Calculations on tungsten(III) chloride (WCl3) (Immm) with r²SCAN+U+rVV10 yield a cell volume V of 189.5 Å³ and a number of atoms in the cell of 8.